Computed values

Formula & Space group & Functional & Result \\
\hline
BGO & I$\bar{4}$3d, #220 & r²SCAN & energy of the self-trapped electron level below the conduction band edge 2.32 eV; electron self-trapping energy 0.44 eV; Bi-centered electron polaron level depth 0.00 eV \\
2H-CuYO$_{2}$ & - & r²SCAN & energy of the self-trapped electron level below the conduction band edge 2.15 eV; electron self-trapping energy 0.81 eV; Y-centered electron polaron level depth 0.00 eV \\
K$_{2}$LiV$_{5}$O$_{14}$·5H$_{2}$O & P$\bar{1}$, #2 & r²SCAN & energy of the self-trapped electron level below the conduction band edge 1.38 eV; electron self-trapping energy 0.65 eV; V-centered electron polaron level depth 1.38 eV \\